Computed values

In₂NbVO₆ (#148) / PET-OMat-S (machine-learned potential) (remark: doubtful: it relaxed to a cell whose proportions differ from the given one's by over 8%) / conventional cell volume (hexagonal axes) 386.1 Å³ / number of formula units Z 3
LaZnRhGe₂ (#119) / r²SCAN / conventional cell volume (10 atoms) 189.5 Å³
ordered Sc₀.₈In₀.₂N (#12) / PBE / conventional cell volume 236.8 Å³ / number of atoms in the cell 20
KAlTe₂ (#15) / mBEEF / conventional cell volume 617.0 Å³ / number of formula units Z 4
NaMg5 (P6/mmm) / vdW-DF3-opt2 / conventional cell volume 160.6 Å³ / number of formula units Z 1
CdLaPt₂Al₂ (#164) / HSE06 / conventional cell volume 119.6 Å³ / number of formula units Z 1 / volume per atom 19.93 Å³
Mg5SSe4 (Immm) / PET-OMat-S (machine-learned potential) / conventional cell volume 405.6 Å³ / number of formula units Z 2
ZnSn₅ (#65) / PET-OMat-S (machine-learned potential) (remark: doubtful: it relaxed to a cell whose proportions differ from the given one's by over 8%) / conventional cell volume 314.0 Å³ / number of atoms in the cell 12
Ge₃SiC₄ (#6) / HSE06 / conventional cell volume 95.78 Å³ / number of formula units Z 1
Ca2CuO3 (Immm) / HSEsol / conventional cell volume (Z = 2) 145.2 Å³
2H-SnS₂ / HSE06+D3 / conventional cell volume 65.34 Å³ / number of atoms in the cell 3
Ba₄Cu₂O₇ (#14) / r²SCAN+U / conventional cell volume 418.1 Å³ / number of atoms in the cell 26
NaRh₂O₄ (#227) / r²SCAN / conventional cell volume (Z = 8) 674.8 Å³
YRuAl (#189) / PET-OMAD-S (machine-learned potential) / conventional cell volume (9 atoms) 164.7 Å³
W₃Se₅S₅ (#1) / r²SCAN+rVV10 / conventional cell volume 890.8 Å³ / number of formula units Z 3
CaMgInP2 (R-3m) / r²SCAN+rVV10 / conventional cell volume (hexagonal axes, 30 atoms) 690.9 Å³
ordered PbZr₀.₅Hf₀.₅O₃ (#107) / PBEsol / conventional cell volume (20 atoms) 284.3 Å³
Pt₃In₂ (#194) / r²SCAN / conventional cell volume (20 atoms) 377.6 Å³ / volume per atom 18.88 Å³
Pb3Zn2S2Te3 (Cm) / r²SCAN / conventional cell volume 627.4 Å³ / number of atoms in the cell 20 / volume per atom 31.37 Å³
V₂GaC (#160) / MACE-MPA-0 (machine-learned potential) / conventional cell volume (hexagonal axes) 144.0 Å³ / number of atoms in the cell 12
chalcopyrite AgGaSe₂ / r²SCAN+rVV10 / conventional cell volume 391.5 Å³ / number of formula units Z 4
Sr2GeS4 (P21) / r²SCANh / conventional cell volume (14 atoms) 357.7 Å³
chalcopyrite AgAlTe₂ / revTPSS / conventional cell volume (Z = 4) 487.4 Å³ / volume per atom 30.46 Å³
In4TeSeS2 (R3m) / vdW-DF3-opt2 / conventional cell volume (hexagonal axes, 24 atoms) 707.4 Å³ / volume per atom 29.48 Å³
Cs₂Te (#194) / r²SCAN / conventional cell volume 293.5 Å³ / number of formula units Z 2 / volume per atom 48.92 Å³
B19 MoPt / revTPSS / conventional cell volume 59.68 Å³ / number of atoms in the cell 4 / volume per atom 14.92 Å³
YLiSTe (#166) / HSE12 / conventional cell volume (hexagonal axes, 24 atoms) 596.1 Å³
Ba₃WO₆ (#9) / r²SCAN / conventional cell volume (120 atoms) 1973 Å³ / volume per atom 16.44 Å³
CaC₂S₂O₆F₆ (#148) / r²SCAN+rVV10 / conventional cell volume (hexagonal axes, 51 atoms) 740.5 Å³
B1 CaO / r²SCAN+D3 / conventional cell volume (Z = 4) 108.8 Å³
LaLuAl2O6 (Imm2) / revTPSS / conventional cell volume (20 atoms) 206.0 Å³
ordered Sr₂Zn₀.₅Cd₀.₅As₂ (#8) / PBEsol / conventional cell volume 543.0 Å³ / number of atoms in the cell 20